monoclinic Mn$_4$Pd$_5$Pt (C2/m, #12) was studied in r2SCAN, where its unit-cell volume equals 296.4 Å³ and its number of formula units Z equals 2.
USb2 (P4/nmm) was studied in HSEsol, where its unit-cell volume (6 atoms) equals 160.6 Å³.